Computed values

1. B2 VRu [Pm-3m, no. 221]: r2SCAN-L unit cell volume (Z = 1) 27.02 Å³
2. Ga<sub>4</sub>SnSb<sub>2</sub>Te [I-42m, no. 121]: PBEsol+D3(BJ) unit cell volume 449.7 Å³, number of atoms in the cell 16
3. TaMoN [P4/nmm]: PET-OMat-S (machine-learned potential) unit cell volume (6 atoms) 75.17 Å³
4. C<sub>13</sub>H<sub>20</sub>Br<sub>2</sub>N<sub>4</sub>Ni [P-1, no. 2]: r2SCAN+rVV10 unit cell volume (80 atoms) 775.2 Å³
5. SrScO(BO<sub>3</sub>) [Pnma, no. 62]: DFT (r2SCAN) unit cell volume (Z = 4) 350.6 Å³, volume per atom 12.52 Å³
6. gamma-MoC: vdW-DF-cx unit cell volume (2 atoms) 20.51 Å³
7. Pd2Sn [Pnma]: DFT (r2SCAN) unit cell volume 201.7 Å³, number of atoms in the cell 12, volume per atom 16.81 Å³
8. MgHgS<sub>2</sub> [Pmc2<sub>1</sub>, no. 26]: SevenNet-0+D3(BJ) (machine-learned potential) unit cell volume 193.3 Å³, number of formula units Z 2, volume per atom 24.16 Å³
9. RbCdInF<sub>6</sub> [P312, no. 149]: r2SCAN+D3(BJ)-ATM unit cell volume (9 atoms) 170.3 Å³, volume per atom 18.92 Å³
10. ZnSnPSb [Cc, no. 9]: hybrid DFT (HSE06) unit cell volume (Z = 4) 429.5 Å³, volume per atom 26.84 Å³
11. IrCo<sub>3</sub>Si<sub>4</sub> [R3, no. 146]: GFN1-xTB (tight binding) unit cell volume (hexagonal axes) 296.6 Å³, number of atoms in the cell 24
12. YTa<sub>3</sub>N<sub>6</sub> [R3, no. 146]: DFT (r2SCAN) unit cell volume (hexagonal axes, 30 atoms) 364.5 Å³
13. CoFe [Cmmm]: DFT (PBEsol) unit cell volume (Z = 2) 44.15 Å³
14. LiZnP [F-43m, no. 216]: PBEsol+D3 unit cell volume 179.5 Å³, number of formula units Z 4, volume per atom 14.96 Å³
15. ZrSnSe<sub>4</sub> [P2/m, no. 10]: PBE+D3(BJ) unit cell volume (6 atoms) 151.1 Å³
16. MoSbBi [I4/mmm, no. 139]: HSE06+D3(BJ) unit cell volume 275.1 Å³, number of atoms in the cell 12
17. CaOs2O6 [Pnma]: r2SCANh unit cell volume 423.4 Å³, number of formula units Z 4
18. TaVH<sub>4</sub> [I4<sub>1</sub>/amd, no. 141]: DFT (r2SCAN) unit cell volume (Z = 4) 169.9 Å³
19. Ru3NiPt2Al6 [Cmmm]: DFT (r2SCAN) unit cell volume 320.3 Å³, number of formula units Z 2, volume per atom 13.35 Å³
20. Au<sub>5</sub>Zn<sub>2</sub>Ga<sub>2</sub> [C2/m, no. 12]: MACE-MPA-0 (machine-learned potential) unit cell volume 329.9 Å³, number of atoms in the cell 18
21. In<sub>6</sub>Te<sub>2</sub>Se<sub>3</sub>S [Cm, no. 8]: PBE+D3(BJ) unit cell volume (Z = 2) 742.8 Å³, volume per atom 30.95 Å³
22. Zr3RhCu2Al3 [P-62m]: rMS-RPBEl unit cell volume 152.1 Å³, number of atoms in the cell 9
23. δ-CsPbI3 [Pnma]: SevenNet-l3i5 (machine-learned potential) unit cell volume (20 atoms) 971.8 Å³
24. Ca<sub>3</sub>MgPt<sub>8</sub> [R3m, no. 160]: DFT (r2SCAN) unit cell volume (hexagonal axes) 658.4 Å³, number of atoms in the cell 36
25. Hf<sub>2</sub>TiZrO<sub>8</sub> [P2/m, no. 10]: DFT (PBE) unit cell volume (12 atoms) 147.4 Å³
26. CaF2-type CoSi<sub>2</sub>: OFR2 unit cell volume (Z = 4) 149.8 Å³
27. BiSbTe<sub>3</sub> [R3m, no. 160]: MACE-MPA-0+D3(BJ) (machine-learned potential) unit cell volume (hexagonal axes) 490.9 Å³, number of formula units Z 3
28. BaRh<sub>2</sub>Cu [R-3m, no. 166]: DFT (r2SCAN) unit cell volume (hexagonal axes, Z = 3) 272.4 Å³, volume per atom 22.70 Å³
29. CoMnO<sub>3</sub> [R3, no. 146]: DFT (r2SCAN) (remark: doubtful) unit cell volume (hexagonal axes, 30 atoms) 286.9 Å³, volume per atom 9.563 Å³
30. KH<sub>2</sub>OBrCl<sub>2</sub> [Pc, no. 7]: MACE-MPA-0 (machine-learned potential) (remark: doubtful) unit cell volume 381.8 Å³, number of formula units Z 2, volume per atom 27.27 Å³
31. CaGa<sub>2</sub>ZrO<sub>6</sub> [R32, no. 155]: MACE-MPA-0 (machine-learned potential) unit cell volume (hexagonal axes, Z = 3) 333.3 Å³
32. Mg4Rh6GaP6 [Im-3m]: DFT (PBEsol) unit cell volume 500.8 Å³, number of atoms in the cell 34